We ran r²SCAN on a N interstitial defect in Pd6SnSb (P4/mmm) and found that its N binding energy (one added atom) is -3.05 eV, its ΔV on adding one N atom is 14.4 Å³ and its net cell magnetic moment change ΔM for one added N atom is 0.00 Bohr magnetons.